When Ti₂HfNbRu₄ in P4/mmm, No. 123 is calculated with MACE-MPA-0 (machine-learned potential), the unit cell volume is 124.3 Å³ and the number of atoms in the cell is 8.

When ZrPbGeSiO₈ in P2, No. 3 is calculated with MACE-MPA-0 (machine-learned potential), the volume of the conventional unit cell (Z = 1) is 133.3 Å³.

When In₃Ga₂Al₂Sb₇ in I4̄m2, No. 119 is calculated with PET-MAD-S 1.6+D3(BJ) (machine-learned potential), the unit-cell volume is 870.7 Å³ and the number of atoms in the cell is 28.

When Ag₂Au₆GeSb in C2, No. 5 is calculated with GGA-PBEsol, the unit cell volume is 354.4 Å³ and the number of atoms in the cell is 20.